At the r²SCAN level, Ba₄InIr₃O₁₂(110) (C2/m, monoclinic) (terminated by half a layer of In over Ba, O, 2 O, BaO and 2 O) shows a site-projected magnetic moment of the outermost Ir atoms of 0.74 μ_B.
According to r²SCAN, BaIn₂Ge (Cmcm, orthorhombic) has an intensity reflection coefficient at 450 nm of 55 %, an intensity reflection coefficient at 550 nm of 57 %, an intensity reflection coefficient at 633 nm of 56 % and an intensity reflection coefficient at 650 nm of 56 %.
At the r²SCAN+rVV10 level, the Ir (111) [Fm-3m]/Ti₅Al₂C₃ (0001) [R-3m] interface shows an ideal work of separation of 6.18 J/m^2, a minimum atom–atom distance between film and substrate of 2.51 Å and a Φ(Ir) − Φ(Ti₅Al₂C₃) of 0.825 eV.
According to r²SCAN, LaPtAl₃ (I4mm, tetragonal) has a V/N of 20 Å3/atom.
According to r²SCAN, Ba₉In₄(100) (I4/m, tetragonal) (terminated by Ba over In) has an E_vac − EF of 2.4 eV.
According to r²SCAN+rVV10, vacancy-ordered double perovskite Rb₂PdBr₆ has an energy separation ΔE to the next valence band of 0.00 eV.
At the r²SCAN level, NdFe₄Al₈ (I4/mmm, tetragonal) shows a Nd 5d orbital occupancy per atom of 2.7, a centroid of the occupied Nd 5d PDOS (EF = 0) of -2.63 eV, a Fe 3d orbital occupancy per atom of 6.9, a centroid of the occupied Fe 3d PDOS (EF = 0) of -2.29 eV, an Al 3p orbital occupancy per atom of 2.2 and a centroid of the occupied Al 3p PDOS (EF = 0) of -3.75 eV.
According to rVV10, ZrMoSe3Te (P3m1) (+0.5% biaxial strain in the (0001) plane) (remark: without LO-TO splitting) has a highest optical phonon frequency at Γ of 303 1/cm.